Compound, Symmetry, System, Functional, Remark, Result
ferroelectric orthorhombic hafnium(IV) oxide, -, F substituting for O next to Si substituting for Hf, DFT-HSE06, some electrons of F_O–Si_Hf(-3) may be the host's own; some electrons of F_O–Si_Hf(-5) may be the host's own; F_O–Si_Hf(-5) may not be converged; the host may rearrange around F_O–Si_Hf(-5), ε(3−/5−) − Ev 5.64 eV; Ec − ε(3−/5−) 0.44 eV
wurtzite-derived cadmium germanium nitride, -, Pr substituting for Cd, DFT-HSE06, 4f levels left out, ε(+/0) − Ev 2.25 eV; Ec − ε(+/0) 0.02 eV
Sr2O(CN2), R-3m, Y substituting for Sr, r²SCAN with HSE06 band edges, further charges may be stable, ε(+/−) − Ev 4.61 eV; Ec − ε(+/−) 0.30 eV
K2Ca6Si4O15, P2/c, "Al on Si's site, site 4g at 0.22 0.21 0.24", DFT-HSE06, -, ε(+/0) − Ev 0.25 eV; Ec − ε(+/0) 6.40 eV; ε(0/−) − Ev 1.12 eV; Ec − ε(0/−) 5.54 eV